SrSn3S4 [R3m, no. 160]; r²SCAN; net moment 0.00 μB per formula unit